formula & space group & system & method & result \\
\hline
Ni2SnTe2 & - & freestanding sheet, two layers, turned 180°, Te over Ni & r2SCAN+D3(BJ) & cell length a 3.804 Å; average nearest-neighbor distance 2.543 Å; thickness between the outermost atoms 13.74 Å; vertical separation of the two layer centers 8.482 Å \\
MnBiNbO5 & P1 & Sn substituting for Bi, 1 in 4 & DFT-HSE06 & cell length a 5.403 Å; length of lattice vector b 7.200 Å; lattice parameter c 7.318 Å; doped-site bond distance d_avg, averaged over the 5 nearest neighbours 2.388 Å; relative change in volume per atom -0.216 % \\